Calculated properties

| compound | case | method | cubic forces at classical thermal displacements percent of harmonic | four phonon percent of heat carrying phonons scattering | tunnelling percent of conductivity |
|---|---|---|---|---|---|
| minium (trilead tetraoxide) | at 300 K | r2SCAN | 18 | 21 | 16 |